crystal	space group	method	result
Np$_3$Se$_5$	Pnma	r²SCAN	μ$_{0M}$ 0.62 T
ZnCrO$_3$	C2/c	r²SCAN+U	μ$_{0M}$ 0.44 T
MnPtAu$_6$	C2/m	r²SCAN	μ$_{0M}$ 0.38 T; spin polarization at E$_F$ -16 %
Ag$_2$BiZnF$_8$	P2/m	r²SCAN	μ$_{0M}$ 0.069 T
CaPu$_2$F$_7$	R-3m	r²SCAN+U	μ$_{0M}$ 0.79 T; spin polarization at E$_F$ 100 %
Ca8In2Ga	C2/m	r²SCAN	μ$_{0M}$ 0.029 T; spin polarization at E$_F$ 65 %
Zr4NiGe	P4/mcc	r²SCAN	μ$_{0M}$ 0.029 T; spin polarization at E$_F$ -12 %
PbPu(AsO$_4$)$_2$	C2/m	r²SCAN	μ$_{0M}$ 0.24 T